Simulation summary

Crystal & Space group & Theory & Result \\
\hline
trigonal CuGeO$_2$ & P3m1 & GGA-PBE & cell volume V 53.81 Å³; number of formula units Z 1 \\
Ta3Nb3C2N4 & Cm & PET-OMat-S (machine-learned potential) & cell volume V 263.3 Å³; number of formula units Z 2 \\
rhombohedral ScGeBiTe$_4$ & R3m & rev-vdW-DF2 & cell volume V (hexagonal axes) 641.7 Å³; number of formula units Z 3 \\
tetragonal Rb$_2$NbSeBr$_4$Cl & I4mm & r²SCAN & cell volume V (Z = 2) 585.1 Å³ \\
monoclinic RaPtBr$_5$Cl & Cm & GGA-PBEsol & cell volume V (Z = 2) 479.5 Å³; volume per atom 29.97 Å³ \\
Tl4As3Bi & P-43m & LAK & cell volume V 286.4 Å³; number of formula units Z 1 \\
fcc Cu & - & GGA-PBE & cell volume V (4 atoms) 48.01 Å³ \\
B2 CaO & - & LDA & cell volume V (2 atoms) 23.13 Å³ \\
SiC & R-3m & PET-OMat-S (machine-learned potential) & cell volume V (hexagonal axes) 133.4 Å³; number of formula units Z 6; volume per atom 11.11 Å³ \\
orthorhombic Ti-Al compound TiAl$_3$ & Cmmm & EAM (force field) & cell volume V 136.9 Å³; number of formula units Z 2 \\
rhombohedral Ti$_2$GeO & R3m & r²SCAN+rVV10 & cell volume V (hexagonal axes, 12 atoms) 151.4 Å³ \\
orthorhombic Ca-Bi compound CaBi$_2$ & Cmcm & r²SCAN+D4 & cell volume V 370.8 Å³; number of atoms in the cell 12 \\
trigonal Ca$_3$PtI$_4$ (calcium platinum iodide) & P$\bar{3}$m1 & r²SCAN+rVV10 & cell volume V (Z = 1) 283.8 Å³ \\
trigonal LaPtSbO$_6$ & P312 & HSE06 & cell volume V 124.6 Å³; number of atoms in the cell 9; volume per atom 13.85 Å³ \\
trigonal NbSn$_4$S$_6$Se$_4$ & P3m1 & rVV10 & cell volume V (Z = 1) 362.7 Å³ \\
monoclinic Ba$_2$Al$_3$GaSe$_8$ (barium aluminum gallium selenide) & Pm & HSE06 & cell volume V 410.1 Å³; number of formula units Z 1 \\
monoclinic Nb-Ni compound Nb$_2$Ni & C2/m & r²SCAN & cell volume V (6 atoms) 92.30 Å³ \\
orthorhombic ordered In$_{0.5}$Al$_{0.5}$P$_{0.25}$As$_{0.75}$ & Pmm2 & GGA-PBEsol & cell volume V (8 atoms) 197.5 Å³ \\
γ-Li$_2$BeSiO$_4$ & - & GGA-PBE & cell volume V 297.0 Å³; number of formula units Z 4; volume per atom 9.280 Å³ \\
orthorhombic IrB (iridium boride) & Cmcm & HSEsol & cell volume V 87.62 Å³; number of atoms in the cell 8; volume per atom 10.95 Å³ \\
orthorhombic MoSe$_3$ (molybdenum selenide) & Imma & PET-OMAD-S (machine-learned potential) & cell volume V 350.3 Å³; number of formula units Z 4 \\
hexagonal Mg$_2$Cu$_3$Si (magnesium copper silicide) & P6$_3$/mmc & r²SCAN & cell volume V (12 atoms) 167.6 Å³; volume per atom 13.97 Å³ \\
monoclinic Mo-W-Al compound MoW$_4$Al & C2/m & SevenNet-0 (machine-learned potential) & cell volume V 191.2 Å³; number of atoms in the cell 12 \\
K2MoOF5 & I4mm & BEEF-vdW & cell volume V (Z = 2) 321.7 Å³; volume per atom 17.87 Å³ \\